Simulation summary

Task: estimate the SCAN result for cubic InMn$_3$N in Pm$\bar{3}$m.
Answer: total magnetization per formula unit 9.68 μ_B